First-principles data

- orthorhombic LuLaMgO4 [Aem2, no. 39]: DFT (r2SCAN) computed band gap 4.4 eV